Computed values

According to r2SCAN + SOC, Ca$_2$Mg$_2$CuP$_3$ (calcium magnesium copper phosphide) (P6$_3$/mmc) has a r2SCAN+SOC band gap of 0.73 eV.
At the r2SCAN + SOC level, C$_8$H$_{21}$NO$_3$Se (P$\bar{1}$) shows a r2SCAN+SOC band gap of 5.04 eV.
At the r2SCAN + SOC level, RbNa2Cu3As2 (R-3m) shows a r2SCAN+SOC band gap of 0.59 eV.
According to r2SCAN + SOC, CdPdO$_3$ (cadmium palladium oxide) (R$\bar{3}$) has a r2SCAN+SOC band gap of 1.29 eV.